Simulation summary

crystal  space group  case  theory  remark  result
orthorhombic BaPtO₂  Cmcm  hole-type charge carriers  r2SCAN + SOC  The undoped crystal's own electrons and holes change the coefficient by 10 μV/K or more up to 10¹⁸ per cm³ at 900 K, and the second set's often at heavier doping and lower temperature too. Those values hang on the gap, and on giving electrons and holes the same relaxation time. r2SCAN usually makes a gap too narrow. HSE06 gives these bands a gap of 1.85 eV  Seebeck coefficient (1e+18 cm⁻³ doping, 600 K) 745 μV K⁻¹; Seebeck coefficient (1e+19 cm⁻³ doping, 600 K) 546 μV K⁻¹; Seebeck coefficient (1e+20 cm⁻³ doping, 600 K) 347 μV K⁻¹; Seebeck coefficient (1e+21 cm⁻³ doping, 600 K) 141 μV K⁻¹
tetragonal PZT 25/75 (Pb<sub>4</sub>ZrTi<sub>3</sub>O<sub>12</sub>)  I4mm, tetragonal  holes  HSE06 + SOC  -  Seebeck coefficient (1e+18 cm⁻³ doping, 600 K) 579 μV K⁻¹; Seebeck coefficient (1e+19 cm⁻³ doping, 600 K) 382 μV K⁻¹; Seebeck coefficient (1e+20 cm⁻³ doping, 600 K) 193 μV K⁻¹; Seebeck coefficient (1e+21 cm⁻³ doping, 600 K) 60 μV K⁻¹
rhombohedral Be<sub>2</sub>PbK<sub>2</sub>F<sub>8</sub>  R-3m, rhombohedral  holes  r2SCAN + SOC  The holes are so heavy that they may hop rather than move in bands, which the calculation assumes  Seebeck coefficient (1e+18 cm⁻³ doping, 600 K) 818 μV K⁻¹; Seebeck coefficient (1e+19 cm⁻³ doping, 600 K) 620 μV K⁻¹; Seebeck coefficient (1e+20 cm⁻³ doping, 600 K) 421 μV K⁻¹; Seebeck coefficient (1e+21 cm⁻³ doping, 600 K) 219 μV K⁻¹
orthorhombic yttrium orthoscandate (YScO<sub>3</sub>)  Imma, orthorhombic  holes  r2SCAN + SOC  -  Seebeck coefficient (1e+18 cm⁻³ doping, 600 K) 635 μV K⁻¹; Seebeck coefficient (1e+19 cm⁻³ doping, 600 K) 437 μV K⁻¹; Seebeck coefficient (1e+20 cm⁻³ doping, 600 K) 246 μV K⁻¹; Seebeck coefficient (1e+21 cm⁻³ doping, 600 K) 102 μV K⁻¹
triclinic AlNaSi<sub>3</sub>O<sub>8</sub>  P-1, triclinic  holes  HSE06 + SOC  The holes are so heavy that they may hop rather than move in bands, which the calculation assumes  Seebeck coefficient (1e+18 cm⁻³ doping, 600 K) 787 μV K⁻¹; Seebeck coefficient (1e+19 cm⁻³ doping, 600 K) 589 μV K⁻¹; Seebeck coefficient (1e+20 cm⁻³ doping, 600 K) 391 μV K⁻¹; Seebeck coefficient (1e+21 cm⁻³ doping, 600 K) 192 μV K⁻¹
L21 SnTiRu<sub>2</sub>  -  electron carriers  HSE06 + SOC  -  Seebeck coefficient (1e+18 cm⁻³ doping, 600 K) -364 μV K⁻¹; Seebeck coefficient (1e+19 cm⁻³ doping, 600 K) -589 μV K⁻¹; Seebeck coefficient (1e+20 cm⁻³ doping, 600 K) -398 μV K⁻¹; Seebeck coefficient (1e+21 cm⁻³ doping, 600 K) -204 μV K⁻¹
orthorhombic NiScP  Pnma, orthorhombic  holes  HSE06 + SOC  -  Seebeck coefficient (1e+18 cm⁻³ doping, 600 K) -16 μV K⁻¹; Seebeck coefficient (1e+19 cm⁻³ doping, 600 K) -8 μV K⁻¹; Seebeck coefficient (1e+20 cm⁻³ doping, 600 K) 52 μV K⁻¹; Seebeck coefficient (1e+21 cm⁻³ doping, 600 K) 34 μV K⁻¹
ScAgSn  P-62m  holes  r2SCAN + SOC  The undoped crystal's own electrons and holes change the coefficient by 10 μV/K or more up to 10²¹ per cm³ at 300 K, up to 10²¹ at 600 K and up to 10²¹ at 900 K, and the second set's often at heavier doping and lower temperature too. Those values, of which some even have their sign reversed, hang on the overlap, and on giving electrons and holes the same relaxation time. r2SCAN can close a real gap. HSE06 gives these bands no gap  Seebeck coefficient (1e+18 cm⁻³ doping, 600 K) -6 μV K⁻¹; Seebeck coefficient (1e+19 cm⁻³ doping, 600 K) -6 μV K⁻¹; Seebeck coefficient (1e+20 cm⁻³ doping, 600 K) -4 μV K⁻¹; Seebeck coefficient (1e+21 cm⁻³ doping, 600 K) 32 μV K⁻¹
TlHg5Cl11  C2/m  electrons  r2SCAN + SOC  -  Seebeck coefficient (1e+18 cm⁻³ doping, 600 K) -542 μV K⁻¹; Seebeck coefficient (1e+19 cm⁻³ doping, 600 K) -345 μV K⁻¹; Seebeck coefficient (1e+20 cm⁻³ doping, 600 K) -161 μV K⁻¹
Na3Ga(HPO4)(PO4)(OH)  C2/m  holes  HSE06 + SOC  The holes are so heavy that they may hop rather than move in bands, which the calculation assumes  Seebeck coefficient (1e+18 cm⁻³ doping, 600 K) 770 μV K⁻¹; Seebeck coefficient (1e+19 cm⁻³ doping, 600 K) 572 μV K⁻¹; Seebeck coefficient (1e+20 cm⁻³ doping, 600 K) 373 μV K⁻¹; Seebeck coefficient (1e+21 cm⁻³ doping, 600 K) 171 μV K⁻¹
trigonal Ba<sub>3</sub>Si<sub>6</sub>O<sub>12</sub>N<sub>2</sub>  P-3, trigonal  electron carriers  r2SCAN + SOC  -  Seebeck coefficient (1e+18 cm⁻³ doping, 600 K) -499 μV K⁻¹; Seebeck coefficient (1e+19 cm⁻³ doping, 600 K) -304 μV K⁻¹; Seebeck coefficient (1e+20 cm⁻³ doping, 600 K) -129 μV K⁻¹
Sr3Al2MoO9  P-3m1  electrons  HSE06 + SOC  -  Seebeck coefficient (1e+18 cm⁻³ doping, 600 K) -781 μV K⁻¹; Seebeck coefficient (1e+19 cm⁻³ doping, 600 K) -583 μV K⁻¹; Seebeck coefficient (1e+20 cm⁻³ doping, 600 K) -386 μV K⁻¹; Seebeck coefficient (1e+21 cm⁻³ doping, 600 K) -197 μV K⁻¹
cubic calcium titanium oxide  -  electron carriers  r2SCAN + SOC  -  Seebeck coefficient (1e+18 cm⁻³ doping, 600 K) -695 μV K⁻¹; Seebeck coefficient (1e+19 cm⁻³ doping, 600 K) -497 μV K⁻¹; Seebeck coefficient (1e+20 cm⁻³ doping, 600 K) -303 μV K⁻¹; Seebeck coefficient (1e+21 cm⁻³ doping, 600 K) -131 μV K⁻¹
hexagonal Al<sub>3</sub>LuC<sub>3</sub>  P6<sub>3</sub>/mmc, hexagonal  holes  r2SCAN + SOC  The undoped crystal's own electrons and holes change the coefficient by 10 μV/K or more up to 10¹⁹ per cm³ at 600 K and up to 10²⁰ at 900 K, and the second set's often at heavier doping and lower temperature too. Those values, of which some even have their sign reversed, hang on the gap, and on giving electrons and holes the same relaxation time. r2SCAN usually makes a gap too narrow. HSE06 gives these bands a gap of 0.70 eV  Seebeck coefficient (1e+19 cm⁻³ doping, 600 K) 233 μV K⁻¹; Seebeck coefficient (1e+20 cm⁻³ doping, 600 K) 133 μV K⁻¹; Seebeck coefficient (1e+21 cm⁻³ doping, 600 K) 62 μV K⁻¹
cubic thorium diphosphate  -  holes  r2SCAN + SOC  The holes are so heavy that they may hop rather than move in bands, which the calculation assumes  Seebeck coefficient (1e+18 cm⁻³ doping, 600 K) 827 μV K⁻¹; Seebeck coefficient (1e+19 cm⁻³ doping, 600 K) 628 μV K⁻¹; Seebeck coefficient (1e+20 cm⁻³ doping, 600 K) 430 μV K⁻¹; Seebeck coefficient (1e+21 cm⁻³ doping, 600 K) 230 μV K⁻¹
monoclinic In<sub>2</sub>Zn<sub>3</sub>F<sub>8</sub>  C2/m, monoclinic  holes  HSE06 + SOC  -  Seebeck coefficient (1e+18 cm⁻³ doping, 600 K) 670 μV K⁻¹; Seebeck coefficient (1e+19 cm⁻³ doping, 600 K) 471 μV K⁻¹; Seebeck coefficient (1e+20 cm⁻³ doping, 600 K) 275 μV K⁻¹; Seebeck coefficient (1e+21 cm⁻³ doping, 600 K) 98 μV K⁻¹